Computed values

Formula, Space group, Theory, Result
Heusler TiCu2Al, -, HSE06, cell volume V 216.6 Å³; number of formula units Z 4
monoclinic Rb2AgCu2Cl6, C2/m, r²SCAN+rVV10, cell volume V 575.3 Å³; number of atoms in the cell 22; volume per atom 26.15 Å³
rock-salt zirconium mononitride, -, MS2, cell volume V 95.28 Å³; number of atoms in the cell 8; volume per atom 11.91 Å³
MnGe3Te4, R-3m, r2SCAN, cell volume V (hexagonal axes) 629.0 Å³; number of atoms in the cell 24
orthorhombic SrNi4As2, Cmmm, r2SCAN, cell volume V (14 atoms) 224.7 Å³
NiAlP, F-43m, r2SCAN, cell volume V (12 atoms) 160.2 Å³
rhombohedral K6Si2O7, R-3, PBEsol, "cell volume V (hexagonal axes, 45 atoms) 806.0 Å³"
Hf3Rh3Ni2B, P-62m, HSE06, cell volume V (Z = 1) 126.7 Å³; volume per atom 14.07 Å³
Ta3W4Cr, P4/mmm, PBEsol, cell volume V 126.3 Å³; number of formula units Z 1
triclinic Y2Hf5O13, P1, r2SCAN, cell volume V (20 atoms) 237.8 Å³; volume per atom 11.89 Å³
rhombohedral LaLu(BO3)2, R-3, r2SCAN, cell volume V (hexagonal axes) 376.2 Å³; number of formula units Z 3; volume per atom 12.54 Å³
Hf2SiGe, Pmmm, PBE, cell volume V 73.90 Å³; number of formula units Z 1